First-principles data

CsTi2AsTe2 (P4/mmm), double counting: fixed, kelvin: 600
functional: PBEsol+DMFT at 600 K with a fixed double counting, paramagnetic
paramagnet's gap by DMFT: 0.0 eV
mass enhancement by DMFT: 2.9
electronic heat capacity coefficient γ by DMFT, per formula unit: 64.5 mJ/(mol K²)
paramagnet's largest lasting local moment along one axis by DMFT: 0.9 μB
largest instantaneous local moment along one axis by DMFT: 1.70 μB